Simulation summary

Cs₂PbHgCl₆ [Fm3̄m] was studied in hybrid DFT (HSE06), where its cell volume per atom equals 33.5 Å³/atom. Within hybrid DFT (HSE06), Na3In3CrBr8 [C2/m] is found to have a calculated Eg of 2.66 eV. La₃CoIn₃Ge₂ [P6̄2m] was studied in DFT (r2SCAN), where its elastic stiffness constant C11 equals 112 GPa, its elastic stiffness constant C12 equals 40.8 GPa, its elastic stiffness constant C13 equals 47.0 GPa, its elastic stiffness constant C33 equals 129 GPa and its elastic stiffness constant C44 equals 61.0 GPa. Within SOGGA, NiIrCu₆ [P4/mmm] is found to have a DOS near EF (about ±0.2 eV) of 0.742 states/eV per atom. Within PET-OMat-S (machine-learned potential), Fe₉Al₂In [P3̄m1] is found to have a bulk modulus K of 135 GPa. Within DFT (r2SCAN), Y₂RuB₁₀ [Pbam] is found to have an absorption cross section per unit volume of a small sphere in water from 400 to 700 nm of 11 μm²/μm³ and an absorption cross section per unit volume of a small sphere in water from 700 to 1350 nm of 4.8 μm²/μm³. Within r2SCAN+U, ZnMnGe₂O₆ [C2/c] is found to have a splitting between the top valence band and the next same-spin band of 0.12 eV. Within r2SCAN with HSE06 band edges, the N_Ga defect in ordered Ga₀.₁₂₅Al₀.₈₇₅N [Cm] is found to have a charge-state transition level (2+/+) referenced to the VBM of 1.21 eV, a charge-state transition level (2+/+) under the CBM of 4.02 eV, a charge-state transition level (+/0) referenced to the VBM of 2.30 eV, a charge-state transition level (+/0) under the CBM of 2.92 eV, a charge-state transition level (0/-) referenced to the VBM of 2.86 eV and a charge-state transition level (0/-) under the CBM of 2.37 eV. Cs₃Cu₂O₄ [Cmcm] was studied in DFT (r2SCAN), where its splitting between the top valence band and the next same-spin band equals 0.66 eV. Within DFT (r2SCAN), calcium orthostannate (Ca₂SnO₄) [Pbam] is found to have a low-frequency dielectric constant of 11.7. Within DFT (r2SCAN), Cu₇Au₅ [C2/m] is found to have an E_f of -0.03 eV atom⁻¹. BiAlO3 [P4mm] (at 5 GPa) was studied in DFT (PBEsol) (remark: without LO-TO splitting), where its maximum zone-center phonon frequency (no LO-TO splitting) equals 726 1/cm. Within DFT (r2SCAN), SrCoAuP [P4/nmm] is found to have a total DOS at the Fermi energy calculated with SOC of 0.52 per eV per atom. Within r2SCAN with HSE06 band edges, the N_S defect in CuGa₂AsS₂ [I4̄m2] (remark: further charges may be stable) is found to have a charge-state transition level (0/-) referenced to the VBM of 0.56 eV and a charge-state transition level (0/-) under the CBM of 0.60 eV. NaSr2OsO6 [P21/c] was studied in DFT (r2SCAN), where its elastic stiffness constant C46 equals 3.7 GPa. ZnAl₄P₄S [R3m] was studied in hybrid DFT (HSE06), where its effective mass of electrons equals 0.35 m_e. Co₃Pd [P6₃/mmc] was studied in DFT (PBEsol), where its 300 K current-weighted mean free path of conduction electrons equals 61 nm and its current spin polarization (majority spin positive) equals 90 %. Within DFT (r2SCAN), NbPdPtAl [P4mm] is found to have a hyperbolic bandwidth of 0.00 eV and an absorptive part ε2 of the interband dielectric function averaged from 800 to 2500 nm of 31. TmPdAs [Pnma] was studied in DFT (r2SCAN), where its absorptance averaged over the solar spectrum in the opaque limit equals 55 %, its daylight transmission at 10 nm thickness equals 23 %, its hyperbolic bandwidth equals 0.00 eV and its absorptive part ε2 of the interband dielectric function averaged from 800 to 2500 nm equals 9.4. Mg₂TaN₃ [C2/c] (under uniaxial strain of +0.75% in the [010] direction) was studied in hybrid DFT (HSE06), where its effective mass of electrons equals 0.57 m_e. Within HSE06 with spin–orbit coupling, Ag₂GeSeS₂ [Cmc2₁] is found to have an a-axis electrical conductivity per relaxation time σ/τ of the undoped material at 900 K of 0.00071 ×10¹⁸ per Ω m s, a b-axis electrical conductivity per relaxation time σ/τ of the undoped material at 900 K of 0.00079 ×10¹⁸ per Ω m s and a c-axis electrical conductivity per relaxation time σ/τ of the undoped material at 900 K of 0.0012 ×10¹⁸ per Ω m s. tetragonal CuInSe₂(101)/hexagonal MoSe₂(0001) was studied in r2SCAN+rVV10 with HSE06 band edges, where its valence-band offset (CuInSe₂ minus MoSe₂) equals 0.05 eV and its conduction-band offset (CuInSe₂ minus MoSe₂) equals -0.61 eV. ordered TiZnGa₀.₅Al₀.₅ [P6̄m2] was studied in DFT (r2SCAN), where its imaginary dielectric function ε2 (interband only) at 0.5 eV equals 40, its imaginary dielectric function ε2 (interband only) at 0.75 eV equals 34, its imaginary dielectric function ε2 (interband only) at 1 eV equals 30, its imaginary dielectric function ε2 (interband only) at 1.25 eV equals 24, its imaginary dielectric function ε2 (interband only) at 1.5 eV equals 20 and its imaginary dielectric function ε2 (interband only) at 2 eV equals 15. Na₂MgCl₄ [Pbam] was studied in derived from DFT (r2SCAN), where its energy gap Eg of the r²SCAN calculation used as input to G₀W₀ equals 5.80 eV. Within DFT (r2SCAN), CaInO₆I [P312] (remark: without LO-TO splitting) is found to have a maximum zone-center phonon frequency (no LO-TO splitting) of 699 1/cm. the orthorhombic PtSi(100)/β-SiB₃(110) interface was studied in r2SCAN+rVV10 with HSE06 band edges (remark: this method failed a lab check: a barrier's change between two metals on one substrate), where its n-type barrier height equals 0.95 eV and its p-type barrier height equals 1.24 eV. Within DFT (r2SCAN), Cu₃Zn [Pmmn] is found to have a g(EF) of 0.25 per eV per atom. The P_Se defect in RhSbSe [P2₁3] (optimal growth conditions for forming the defect) was studied in r2SCAN with HSE06 band edges, where its formation energy with the Fermi level at midgap equals 0.65 eV. Within DFT (PBEsol), SrCuGaN [P4/nmm] is found to have a bulk modulus K of 85 GPa. Within hybrid DFT (HSE06), the La₂CuSi (112̄0) surface [R3m] (film thickness 8.4 Å) is found to have a work function Φ of 2.99 eV. ordered In₀.₅Al₀.₅P [P4̄m2] (under an applied pressure of 1 GPa) was studied in r2SCAN+D3(BJ), where its calculated min. direct gap equals 1.733 eV. As measured, In0.5Al0.5P (alloy, F-43m) has a smallest direct gap of 2.61 eV (film, 6e+17 carriers per cm³, p-type cladding layer in laser structure, photoreflectance). Ca on Ba's site in Ba2CaBi2 [Cmc21] (site 4a at 0 0.04 0, in the growth that favours it most) was studied in r2SCAN+rVV10 with HSE06 band edges, where its formation energy with the Fermi level at midgap equals 0.27 eV.